DFT results

With optB88-vdW, we obtain for TaSnS2Se2 (P3m1) (-0.8% equibiaxial strain in (0001)) (remark: doubtful) an energy relative to the unstrained cell of 1.285 meV/atom. With optB88-vdW, we obtain for Ga4PAsSb2 (Cm) (+0.8% equibiaxial strain in (001)) an energy relative to the unstrained cell of 1.093 meV/atom and a mean in-plane stress, positive in tension of 0.801 GPa. With PET-OMat-S+D3(BJ) (machine-learned potential), we obtain for Si2GeO6 (C222) (+0.8% strain applied along the [100] axis) an energy relative to the unstrained cell of 0.348 meV/atom and a uniaxial stress, positive in tension of 0.936 GPa. With GFN1-xTB (tight binding), we obtain for GeSiC2 (R3m) (-1.2% biaxial strain in the (11-20) plane) an energy relative to the unstrained cell of 4.555 meV/atom and a mean in-plane stress, positive in tension of -5.064 GPa.